DFT results

TiMn2Pt3Sb3 [Amm2] by r2SCAN meta-GGA → formation enthalpy -0.38 eV per atom
Ge1 Si5 [Pm], +2.4% shear strain between [010] and [001] by DFT (PBEsol) → E(ε) − E(0) 2.017 meV per atom, shearing stress 1.304 GPa
SrMn2GaGe [I4mm] by r2SCAN meta-GGA → formation enthalpy -0.42 eV per atom
Li1 Mg1 O4 Sb1 [C2/m], compare: mixture by PBE against the same mixture → E(compound) − E(competing-phase mixture) in DFT-PBE 28 meV per atom
Bi2 Eu2 S5 [P-3m1] by r2SCAN+rVV10 → theoretical density 6.30 g/cm³, E_coh 4.13 eV per atom, electronic density of states at the Fermi level N(E_F) 0.19 per eV per atom
Al1 Fe2 O8 Sr3 [Pmmm] by r2SCAN meta-GGA → theoretical density 5.20 g/cm³, signed distance to the hull of all other phases (positive above) 59 meV per atom, E_coh 5.52 eV per atom, electronic density of states at the Fermi level N(E_F) 0.12 per eV per atom
vacancy-ordered double perovskite cesium hexaiodohafnate by revTPSS → computed band-gap energy 2.27 eV
Al1 Ni1 Ti1 [Cmcm] by r2SCAN meta-GGA → theoretical density 5.36 g/cm³, signed distance to the hull of all other phases (positive above) 27 meV per atom, E_coh 4.86 eV per atom, electronic density of states at the Fermi level N(E_F) 0.82 per eV per atom